compound & space group & case & method & result \\
\hline
Sc$_8$As$_3$Te$_4$Se & R$\bar{3}$m, #166 & - & r²SCAN & ΔE$_{hull}$ 36 meV atom⁻¹; atomisation energy per atom 4.80 eV per atom; density of states at the Fermi energy 0.45 per eV per atom; γ$_{bare}$ 17.0 mJ/(mol K²); density ρ 5.31 g/cc; E$_{form}$ (SOC) -1.522 eV per atom \\
Sr2Au4Ga3Ge & P-4m2 & - & r²SCAN & ΔE$_{hull}$ 9 meV atom⁻¹; atomisation energy per atom 3.57 eV per atom; density of states at the Fermi energy 0.38 per eV per atom; γ$_{bare}$ 8.9 mJ/(mol K²); density ρ 9.64 g/cc; E$_{form}$ (SOC) -0.623 eV per atom \\
HfNbB$_2$ & Amm2, #38 & - & r²SCAN & ΔE$_{hull}$ 8 meV atom⁻¹; atomisation energy per atom 7.12 eV per atom; density of states at the Fermi energy 0.33 per eV per atom; γ$_{bare}$ 3.12 mJ/(mol K²); density ρ 10.03 g/cc; E$_{form}$ (SOC) -0.826 eV per atom \\
MoCo$_8$(001) & I4/mmm, #139 & 3.5 Å thick layer & PBEsol+DMFT & coefficient of the T-linear term in the electronic heat capacity 194.49 mJ/(mol K²) \\